| Formula | Space group | Functional | Result |
|---|---|---|---|
| Ga3Ge | Fm-3m | HSE03 | volume of the conventional unit cell (Z = 4) 299.5 Å³; volume per atom 18.72 Å³ |
| monoclinic Ni9O10 | C2/m | r2SCAN+U | volume of the unit cell 357.2 Å³; number of formula units Z 2 |